Q: What does HSE06 give for Nd3CoAlS7 (P63) (remark: 4f levels left out)?
A: The calculated smallest direct band-gap energy Eg,dir is 2.03 eV.

Task: estimate the r²SCAN result for CdHg4Se3STe (C2221) (-2% biaxial strain in the (010) plane).
Answer: a-axis length 6.097 Å, cell length b 31.70 Å, c 6.097 Å, density 7.392 g cm⁻³, mean NN distance 2.628 Å and shortest Te–neighbor distance in the first coordination shell 2.805 Å

Q: What does HSE06 give for N migration by the interstitial mechanism in ZnSe (F-43m) (zinc-blende, charge 0, unpaired electrons: 1)?
A: The migration energy (Em) for three-dimensional transport is 1.37 eV.

Task: estimate the r2SCAN+rVV10 result for Ag3VS4 (P-43m).
Answer: mean atomic volume 26.0 Å3/atom

Task: estimate the GGA-PBEsol result for Ti8CdCu3 (C2/m).
Answer: average DOS within approximately ±0.4 eV of the Fermi level 0.903 states/eV per atom

Task: estimate the HSE06 result for SrScAu2Ga2 (P-3m1).
Answer: average DOS within approximately ±0.2 eV of the Fermi level 0.354 states/eV per atom

Task: estimate the PET-OMAD-S+D3(BJ) (machine-learned potential) result for a sheet of Sb2SSe2.
Answer: formation enthalpy -0.19 eV/atom

Task: estimate the PET-MAD-S 1.6 (machine-learned potential) result for CuAgHgSnS4 (I-4) (+1.5% biaxial strain in the (001) plane) (remark: without LO-TO splitting).
Answer: maximum zone-center phonon frequency (no LO-TO splitting) 312 1/cm

Task: estimate the r²SCAN result for the (001) surface plane of YSb3Se6 (P21/m).
Answer: surface ionisation energy 5.53 eV

Q: What does r²SCAN give for Sm4Pd10In21 (C2/m)?
A: The average atomic basin volume of samarium from Bader analysis is 20.1 Å3, the average atomic basin volume of palladium from Bader analysis is 21.3 Å3 and the average atomic basin volume of indium from Bader analysis is 21.3 Å3.

Q: What does PET-OMat-S (machine-learned potential) give for Hf2ZrRh (P4/mmm)?
A: The mean atomic volume is 19.9 Å3/atom.

Task: estimate the r2SCAN with spin–orbit coupling result for CdGaSbS (R3m) (remark: The undoped crystal's own electrons and holes change the coefficient by 10 μV/K or more up to 10¹⁸ per cm³ at 600 K and up to 10¹⁹ at 900 K, and the second set's often at heavier doping and lower temperature too. Those values hang on the gap, and on giving electrons and holes the same relaxation time. r2SCAN usually makes a gap too narrow. HSE06 gives these bands a gap of 0.68 eV).
Answer: a-axis Seebeck coefficient αa (undoped, T = 300 K) 140 μV/K, a-axis Seebeck coefficient αa (undoped, T = 600 K) 81 μV/K, a-axis Seebeck coefficient αa (undoped, T = 900 K) 57 μV/K, undoped thermopower at room temperature with ∇T along c -694 μV/K, undoped thermopower at 600 K with ∇T along c -427 μV/K and undoped thermopower at 900 K with ∇T along c -336 μV/K